vacancy-ordered double perovskite Rb2HfCl6
functional: DFT (PBEsol)
cell volume V (Z = 4): 1030 Å³

Na2CoS2 [Ibam]
functional: r2SCAN meta-GGA
cell volume V (20 atoms): 404.4 Å³

Sr2YCu2NiO7 [Ima2]
functional: r2SCAN+U
cell volume V: 669.2 Å³
number of atoms in the cell: 52

La4Zn3Sb8 [I-42m]
functional: r2SCAN+rVV10
cell volume V (30 atoms): 818.7 Å³
volume per atom: 27.29 Å³

Ba2AgAu4Bi3 [P-4m2]
functional: PET-OMAD-S (machine-learned potential)
cell volume V (10 atoms): 268.5 Å³

Ba2Pt2PbGe [P2_1]
functional: r2SCAN meta-GGA
cell volume V (Z = 2): 348.6 Å³
volume per atom: 29.05 Å³

IrPt [P4/nmm]
functional: revTPSS
cell volume V: 58.08 Å³
number of formula units Z: 2
volume per atom: 14.52 Å³

1T-NbTe2
functional: BEEF-vdW
cell volume V: 84.96 Å³
number of atoms in the cell: 3
volume per atom: 28.32 Å³

Fr3CuAg2P2 [C2/m]
functional: DFT (PBEsol)
cell volume V: 489.4 Å³
number of formula units Z: 2

Y2Mn3P4 [P6_3/mmc]
functional: r2SCAN+rVV10
cell volume V (18 atoms): 308.7 Å³
volume per atom: 17.15 Å³

Si3TeO8 [C2]
functional: r2SCAN meta-GGA
cell volume V (Z = 2): 334.7 Å³

CsCu2O(OH) [Cm]
functional: r2SCAN+rVV10
cell volume V (12 atoms): 218.4 Å³

L12 Cu3Zn
functional: r2SCAN+rVV10
cell volume V (Z = 1): 47.34 Å³

Cs2Se [Pnma]
functional: PET-OMAD-S (machine-learned potential)
cell volume V: 507.5 Å³
number of formula units Z: 4

B2 ZrPt
functional: DFT (PBE)
cell volume V (Z = 1): 37.76 Å³
volume per atom: 18.88 Å³

In2GaP2As [P-3m1]
functional: DFT (PBEsol)
cell volume V (Z = 1): 118.4 Å³
volume per atom: 19.73 Å³